First-principles data

* monoclinic Zn$_{2}$Pt$_{8}$Mn (C2/m, No. 12): DFT-r2SCAN energy above hull 52 meV/atom, cohesive energy 5.09 eV/atom, states at Fermi level 0.63 per eV per atom, unenhanced Sommerfeld coefficient 16.4 mJ/(mol K²), density 17.73 g/cm³, formation energy with spin-orbit coupling -0.377 eV/atom
* Nb3InSn (P21/m): DFT-r2SCAN energy above hull 70 meV/atom, cohesive energy 5.12 eV/atom, states at Fermi level 0.48 per eV per atom, unenhanced Sommerfeld coefficient 5.65 mJ/(mol K²), density 8.79 g/cm³, formation energy with spin-orbit coupling -0.129 eV/atom